First-principles data

1. Y2MgSn9 (P4/mmm): r2SCAN volume of the unit cell 309.4 Å³, number of atoms in the cell 12, volume per atom 25.78 Å³
2. HoBi2O4Cl (P4/mmm, No. 123): HSE06 unit-cell volume (8 atoms) 133.6 Å³
3. Ba2PdSe (R-3m, No. 166): HSE06 unit cell volume (hexagonal axes) 430.7 Å³, number of atoms in the cell 12
4. Sr2PtZn (R3m): MS1 unit cell volume (hexagonal axes, 12 atoms) 400.0 Å³